First-principles data

Ca8La (space group I4/mmm, no. 139) by DFT (r2SCAN) => magnetic moment per formula unit 0.00 μB
FeNi4Ru3 (space group R-3m, no. 166) by DFT (PBEsol) (remark: another spin order may be lower) => total spin moment 4.54 μB per formula unit
CCs3FO3 (space group R-3c, no. 167) by r2SCAN+rVV10 => magnetic moment per formula unit 0.00 μB
Mo7O48RuSc16 (space group Fmmm, no. 69) by DFT (r2SCAN) (remark: the magnetic order is undecided) => magnetic moment 2.00 μB per formula unit
Ir3Ni (space group Pm-3m, no. 221) by HSE12s (remark: doubtful) => net magnetic moment 3.30 μB per formula unit
Co4Rh3 (space group R-3m, no. 166) by DFT-LDA (remark: another spin order may be lower) => magnetic moment per formula unit 7.64 μB
MnRb2S4Sn (space group I-42m, no. 121) by hybrid DFT (HSE06) => magnetic moment per formula unit 0.00 μB
AlLiO2 (space group Pna21, no. 33) by hybrid DFT (HSE06) => net moment 0.00 μB/formula unit
LaNiPt2 (space group R-3m, no. 166) by DFT (r2SCAN) => magnetic moment per formula unit 0.45 μB
ZrCoZnAl (space group F-43m) by DFT (r2SCAN) => magnetic moment 0.00 μB/formula unit
Ca11Co8CuGe12O48 (space group C2, no. 5) by r2SCAN+U => magnetic moment 0.00 μB per formula unit
Au2Si3Bi (space group P63/mmc) by DFT (r2SCAN) => total magnetic moment 0.00 μB per formula unit
B4CNTi4 (space group R-3m, no. 166) by DFT (r2SCAN) => total magnetic moment per formula unit 0.00 μB
ReSSe (space group F-43m, no. 216) by r2SCAN+rVV10 => net magnetic moment 0.00 μB per formula unit
MnNi4Zn3 (space group I4/mmm) by DFT (r2SCAN) => total magnetic moment 4.84 μB/formula unit
Na3PdSr (space group Cmcm, no. 63) by r2SCAN+rVV10 => magnetic moment per formula unit 0.00 μB